Calculated properties

Crystal	Space group	Functional	Result
rubidium aluminum bismuth hydride (RbAlBiH)	P3m1	r²SCAN	formation energy -0.4 eV per atom
intermetallic Ti₄Al₃	P6/mmm	r²SCAN	resistivity times mean free path along worst axis 21.1 ×10⁻¹⁶ Ω m²
Ag₂FeO₆Sb	P2₁/c	r²SCAN+U	energy above hull 135 meV/atom; density 7.03 g/cm³; formation energy with spin-orbit coupling -0.970 eV/atom
rubidium sodium lithium oxide (Rb₂NaLiO₂)	Ibam	r²SCAN+rVV10 shifted to the HSE06 gap	refractive index at 589 nm (along a) 1.80; refractive index at 589 nm (along b) 1.81; refractive index at 589 nm (along c) 1.78